| Formula | Space group | Functional | Volume of the conventional unit cell (23 atoms) [Å³] |
|---|---|---|---|
| Dy₆Ge₂SiS₁₄ | P3 | r2SCAN | 483.9 |